## ZrGeTe3Se [Cmc21, No. 36]
r²SCAN+rVV10 results
cell volume: 690.5 Å³
number of atoms in the cell: 24

## NiBi3O6 [P1, No. 1]
r²SCAN+U+rVV10 results
conventional cell volume (60 atoms): 885.6 Å³

## Si3Ge11 [R3m, No. 160]
PBEsol results
cell volume (hexagonal axes, 42 atoms): 929.6 Å³

## pyrargyrite silver thioantimonite [R3c, No. 161]
PBEsol results
unit-cell volume (hexagonal axes): 895.0 Å³
number of atoms in the cell: 42
volume per atom: 21.31 Å³

## MnMo3 [Cmmm, No. 65]
r2SCAN results
volume of the unit cell (8 atoms): 121.0 Å³

## Sn3Zn6In2Sr4Ge5 [Fmm2, No. 42]
HSE06 results
conventional cell volume: 1877 Å³
number of formula units Z: 4

## Zr5CrSb2 [I4/mcm]
r2SCAN results
cell volume (32 atoms): 694.1 Å³

## K2ScSbTe3S [Pm]
r2SCAN results
unit cell volume: 256.5 Å³
number of atoms in the cell: 8

## Bi3Mg2Ba2 [C2/m, No. 12]
r²SCAN+rVV10 results
unit cell volume (Z = 4): 1001 Å³

## B1 indium monoselenide
HSE12s results
cell volume V: 200.0 Å³
number of atoms in the cell: 8

## CrFe2 [Fmmm]
PBEsol results
cell volume: 130.2 Å³
number of formula units Z: 4
volume per atom: 10.85 Å³

## Zn2TeS [P-4m2, No. 115]
PBE results
cell volume V (4 atoms): 98.48 Å³

## GaInCu2Se4 [I-4, No. 82]
LDA results
volume of the conventional unit cell: 352.0 Å³
number of formula units Z: 2

## NiBiTe [Pmn21, No. 31]
r2SCAN results
unit cell volume: 140.0 Å³
number of formula units Z: 2

## HgSb2I6 [P-31m, No. 162]
r²SCAN+rVV10 results
conventional cell volume: 408.7 Å³
number of formula units Z: 1
volume per atom: 45.41 Å³

## Al8Pt3CuRu4 [I4/mmm, No. 139]
PET-OMat-S (machine-learned potential) results
cell volume (Z = 2): 440.9 Å³

## Nb11Ta [Immm, No. 71]
MACE-MPA-0 (machine-learned potential) results
cell volume: 438.5 Å³
number of formula units Z: 2
volume per atom: 18.27 Å³

## GaAlPSb [Pm, No. 6]
PBEsol results
cell volume V (8 atoms): 193.8 Å³
volume per atom: 24.23 Å³

## Nb2Sr4O9 [P-3c1, No. 165]
r2SCAN results
cell volume (Z = 2): 457.5 Å³

## Sc2O3 [Pbca]
r2SCAN results
conventional cell volume (Z = 8): 458.9 Å³

## Pt2AuIn [I4/mmm]
SevenNet-l3i5 (machine-learned potential) results
unit-cell volume: 138.1 Å³
number of formula units Z: 2

## Ti2CaBaO6 [Amm2, No. 38]
PBEsol results
unit cell volume: 242.8 Å³
number of atoms in the cell: 20
volume per atom: 12.14 Å³

## ZrCu2Tl2S4 [C2/m, No. 12]
r2SCAN results
cell volume V: 382.1 Å³
number of formula units Z: 2

## ZrSiGe2 [R3m, No. 160]
PET-MAD-S 1.6 (machine-learned potential) results
volume of the unit cell (hexagonal axes): 296.3 Å³
number of formula units Z: 3

## Co2YSiP [I4mm, No. 107]
r2SCAN results
unit-cell volume: 141.3 Å³
number of atoms in the cell: 10

## Hg3Zn2CdS3Se3 [Cm]
MACE-MPA-0 (machine-learned potential) results
cell volume (Z = 2): 631.7 Å³

## Ag4PtCu [C2/m, No. 12]
r²SCAN+SOC results
volume of the conventional unit cell (12 atoms): 191.5 Å³

## Ru2TaPt [Fm-3m, No. 225]
SCAN results
unit cell volume: 238.0 Å³
number of atoms in the cell: 16

## TiTaSi [I4/mmm, No. 139]
rev-vdW-DF2 results
unit-cell volume: 187.1 Å³
number of atoms in the cell: 12

## CoO(OH) (cobalt oxyhydroxide) [R3m, No. 160]
HSE06+D3 results
unit-cell volume (hexagonal axes): 90.00 Å³
number of formula units Z: 3

## gamma-TiAl [P4/mmm]
r²SCAN+rVV10 results
volume of the conventional unit cell (2 atoms): 31.97 Å³

## In4Y4O11 [P1, No. 1]
r2SCAN results
unit-cell volume (Z = 1): 256.3 Å³